Simulation summary

Q: What does PBEsol give for Pb4CdS5 (space group R-3m) (on the lattice of Pb4CdSe5)?
A: The theoretical direct band gap is 0.641 eV.

Task: estimate the GW (G₀W₀@r²SCAN) result for In3GaP3As (space group Cm) (+2.4% equibiaxial strain in (001), other strain components zero).
Answer: theoretical direct band gap 0.793 eV

Q: What does optB88-vdW give for ZrTeH2 (space group R-3m) (remark: doubtful: the gap is so narrow that the bands may be crossed or inverted)?
A: The theoretical direct band gap is 0.368 eV.

Task: estimate the r²SCAN+rVV10 result for ScSb3Se6 (space group R-3m) (biaxial ε_∥ = +1%, (0001) plane).
Answer: theoretical direct band gap 0.194 eV

Task: estimate the HSE06 result for Zn4AlGaO7 (space group P63/mmc).
Answer: theoretical direct band gap 3.035 eV

Task: estimate the B3PW91 result for Ag2AlGaSe2Te2 (space group C2).
Answer: theoretical direct band gap 1.964 eV

Task: estimate the PBEsol result for Y3InS6 (space group Cmc21) (on the lattice of Bi3InS6).
Answer: theoretical direct band gap 2.220 eV

Q: What does LDA give for C7H13ClN2O5 (space group P21/c) (under +3.6% shear between [001] and [010]) (remark: doubtful: the cell may not be fully relaxed)?
A: The theoretical direct band gap is 4.096 eV.

Q: What does TASK give for Al2B3N4As (space group Imm2) (on the lattice of Al2B3N4P)?
A: The theoretical direct band gap is 0.955 eV.

Q: What does PBEsol give for ordered Cd0.6Zn0.4S (space group I-4m2)?
A: The theoretical direct band gap is 1.277 eV.

Q: What does LDA give for HfW2O8 (space group P-3m1) (+2% equibiaxial strain in (0001), other strain components zero)?
A: The theoretical direct band gap is 3.473 eV.

Q: What does WC give for BaMgAg2Te2F2 (space group P4mm) (remark: doubtful: the gap is so narrow that the bands may be crossed or inverted)?
A: The theoretical direct band gap is 0.192 eV.

Q: What does GW (G₀W₀@PBEsol) give for AgH4C2N3Se2 (space group P21/c)?
A: The theoretical direct band gap is 3.283 eV.

Q: What does HSE06 give for Ga4As3Bi (space group P-43m)?
A: The theoretical direct band gap is 0.313 eV.

Q: What does B3LYP give for ZrP2O6F2 (space group P-3m1) (+2% biaxial strain in the (0001) plane)?
A: The theoretical direct band gap is 6.044 eV.

Q: What does HSE06 give for ordered NaBr0.25Cl0.75 (space group Amm2) (with the lattice vectors of Ag4BrCl3)?
A: The theoretical direct band gap is 5.835 eV.

Task: estimate the GW (G₀W₀@r²SCAN) result for In2Al3As2Sb3 (space group R3m) (biaxial ε_∥ = -1.5%, (0001) plane).
Answer: theoretical direct band gap 1.213 eV

Task: estimate the B3LYP result for Ba2Sc2O5 (space group P4/mmm).
Answer: theoretical direct band gap 3.358 eV

Task: estimate the PBEsol result for Sr3Ag2Mg2P4 (space group P-3m1).
Answer: theoretical direct band gap 0.618 eV

Task: estimate the r²SCAN50 result for LiScRhP (space group F-43m).
Answer: theoretical direct band gap 2.842 eV

Task: estimate the DD-RSH-CAM result for LaNaOSe (space group P4/nmm).
Answer: theoretical direct band gap 4.333 eV

Task: estimate the r2SCAN result for Ga6N5P (space group P31m) (on the lattice of Al6N5P).
Answer: theoretical direct band gap 2.256 eV

Task: estimate the PBEsol0 result for AsInO3 (space group Pna21).
Answer: theoretical direct band gap 4.457 eV

Q: What does HSE12 give for CaCd2S3 (space group C2/m) (with the lattice vectors of CaMg2S3)?
A: The theoretical direct band gap is 3.197 eV, the orientationally averaged effective hole mass (harmonic average) is 0.432 m_e, the G_VRH is 45.10 GPa, the Young's modulus E in the Hill approximation is 118.9 GPa, the Hill-averaged Poisson ratio is 0.318 and the longitudinal wave speed c_L in a polycrystal is 5.712 km/s.

Task: estimate the revM11 result for Rb2BaZn2S4 (space group C2/m).
Answer: theoretical direct band gap 7.504 eV

Q: What does DD-RSH-CAM give for CsK2InBr4 (space group I4/mmm)?
A: The theoretical direct band gap is 4.605 eV.

Task: estimate the SG4 result for Sr3Sc2O6 (space group I4/mmm).
Answer: theoretical direct band gap 2.535 eV

Q: What does HSE06 give for BaO (space group P63/mmc) (under an applied pressure of 2 GPa)?
A: The theoretical direct band gap is 3.434 eV.
Experiment gives BaO (NaCl type, Fm-3m) at ambient pressure a smallest direct gap of 3.98 eV (single crystal, 2 K, direct gap at X point).

Q: What does ωB97X give for HgGa2S2Se2 (space group C2)?
A: The theoretical direct band gap is 6.414 eV.

Task: estimate the RS-DDH result for C2N2 (space group Pbca) (under an applied pressure of 0.5 GPa).
Answer: theoretical direct band gap 8.297 eV

Q: What does rSCAN give for full-Heusler Ba2AuSb (+4.5% equibiaxial strain in (001), other strain components zero)?
A: The theoretical direct band gap is 1.194 eV.

Task: estimate the r²SCAN+D3(BJ) result for a (100)-oriented surface of ScBiO3 (space group Pnma) (5.8 Å thick film).
Answer: theoretical direct band gap 3.126 eV